First-principles data

We ran r2SCAN meta-GGA on SrNbO3 in Fd-3m and found that its cell volume (80 atoms) is 1186 Å³.

When CsAuS2 in P4/mbm is calculated with PBEsol+D3(BJ), the cell volume V is 213.8 Å³, the number of formula units Z is 2 and the volume per atom is 26.73 Å³.

When K2CuAlF6 in I4/mmm is calculated with r2SCAN meta-GGA, the unit-cell volume (Z = 2) is 268.4 Å³ and the volume per atom is 13.42 Å³.

We ran PET-OMAD-S (machine-learned potential) on Pb4SiGe5 in Imm2 and found that its cell volume V is 585.8 Å³ and its number of formula units Z is 2.

We ran MACE-MPA-0 (machine-learned potential) on NbFe3Ga2 in P-3m1 and found that its unit cell volume (Z = 2) is 156.7 Å³.

We ran r2SCAN meta-GGA on Ba2CuRhO6 in C2/m and found that its unit cell volume (Z = 4) is 536.0 Å³ and its volume per atom is 13.40 Å³.

When Ta2CSe2 in P-3m1 is calculated with r2SCAN meta-GGA, the cell volume V (5 atoms) is 89.60 Å³.

We ran r2SCANh on sodium manganese dioxide in C2/c and found that its unit cell volume (16 atoms) is 167.2 Å³ and its volume per atom is 10.45 Å³.

We ran MACE-MPA-0 (machine-learned potential) on high cristobalite (silica) and found that its unit cell volume is 415.0 Å³ and its number of formula units Z is 8.

When EuAuBi in P63/mmc is calculated with SevenNet-0 (machine-learned potential), the unit cell volume (6 atoms) is 177.1 Å³.

When TaMoCo5Al in Amm2 is calculated with HSE06 hybrid DFT, the volume of the unit cell (16 atoms) is 188.4 Å³.

We ran r2SCAN+rVV10 on Zr5InB8Bi in P3m1 and found that its volume of the unit cell (15 atoms) is 198.3 Å³.

When Pb2Si2CGe3 in Amm2 is calculated with DFT (PBE), the unit cell volume is 383.3 Å³, the number of formula units Z is 2 and the volume per atom is 23.96 Å³.

We ran r2SCAN+rVV10 on Co4S3OCl4 in P3m1 and found that its conventional cell volume is 198.5 Å³ and its number of formula units Z is 1.

We ran r2SCAN meta-GGA on Hf3CoRhCuAl3 in P-6 and found that its unit cell volume is 144.5 Å³ and its number of formula units Z is 1.

We ran r2SCAN+U on Rb2CrF4 in I4/mmm and found that its unit-cell volume (Z = 2) is 249.1 Å³.

When rock-salt cesium chloride in Fm-3m is calculated with DFT (PBE), the cell volume V is 354.2 Å³, the number of atoms in the cell is 8 and the volume per atom is 44.28 Å³.

When Sc2Ir6B in Fm-3m is calculated with r2SCAN meta-GGA, the cell volume is 514.1 Å³ and the number of formula units Z is 4.

We ran r2SCAN+rVV10 on La5Ge3 in P63/mcm and found that its unit cell volume is 483.5 Å³ and its number of atoms in the cell is 16.

We ran r2SCAN+D4 on bismuth chloride in P63 and found that its volume of the unit cell (Z = 2) is 213.7 Å³.

We ran PET-MAD-S 1.6 (machine-learned potential) on cubic cadmium fluoride and found that its volume of the conventional unit cell is 155.9 Å³ and its number of formula units Z is 4.

We ran r2SCAN meta-GGA on Ga3Al3As2Sb4 in P3m1 and found that its cell volume is 326.6 Å³ and its number of atoms in the cell is 12.

We ran SevenNet-0+D3(BJ) (machine-learned potential) on Zr2SnPtS8 in C2/m and found that its volume of the conventional unit cell is 493.5 Å³, its number of atoms in the cell is 24 and its volume per atom is 20.56 Å³.

We ran revPBE+D3 on simple cubic antimony and found that its unit cell volume is 29.44 Å³ and its number of atoms in the cell is 1.